First-principles data

Formula	Symmetry	Method	Result
Cu2CaRb2Cl6	C2/m, No. 12	r²SCAN+SOC	valence spin splitting 0.00 meV; valence spin splitting coefficient α 0.00 eV Å; conduction spin splitting 0.00 meV; conduction spin splitting coefficient α 0.00 eV Å
HfCu2Au8	C2/m	DFT-r2SCAN	reflectance (450 nm) 57 %; reflectance (550 nm) 58 %; reflectance (633 nm) 65 %; reflectance (650 nm) 66 %